First-principles data

Task: estimate the r2SCAN meta-GGA result for Nb6PtAu intermetallic (space group Pm-3).
Answer: E_above_hull 12 meV atom⁻¹, cohesive energy of the solid 6.26 eV/atom, N(EF) 1.25 per eV per atom, Sommerfeld constant without mass enhancement 23.52 mJ/(mol K²), ρ 11.25 g/cc and ΔHf (incl. SOC) -0.316 eV/atom

Task: estimate the r2SCAN meta-GGA result for NiRuRh2 intermetallic (space group P4/mmm).
Answer: E_above_hull 44 meV atom⁻¹, cohesive energy of the solid 5.42 eV/atom, N(EF) 1.06 per eV per atom, Sommerfeld constant without mass enhancement 9.96 mJ/(mol K²) and ρ 11.69 g/cc

Q: What does r2SCAN+rVV10 give for AuIr2Te4 (space group Fd-3m)?
A: The E_above_hull is 29 meV atom⁻¹, the cohesive energy of the solid is 4.41 eV/atom, the N(EF) is 0.48 per eV per atom, the Sommerfeld constant without mass enhancement is 7.98 mJ/(mol K²), the ρ is 10.34 g/cc and the ΔHf (incl. SOC) is -0.261 eV/atom.

Q: What does r2SCAN meta-GGA give for Fe4Co3 intermetallic (space group I4/mmm)?
A: The E_above_hull is 7 meV atom⁻¹, the cohesive energy of the solid is 4.89 eV/atom, the N(EF) is 0.36 per eV per atom, the Sommerfeld constant without mass enhancement is 6.02 mJ/(mol K²) and the ρ is 8.27 g/cc.